| Formula | Symmetry | Case | Functional | Formation energy at the VBM for charge state +1 [eV] | Formation energy at the VBM for charge state -1 [eV] |
|---|---|---|---|---|---|
| monoclinic NdEr$_{3}$S$_{6}$ | P2$_{1}$/m | hydrogen at an interstitial site, in the growth that favours it most | r2SCAN with HSE06 band edges | 0.21 | 3.05 |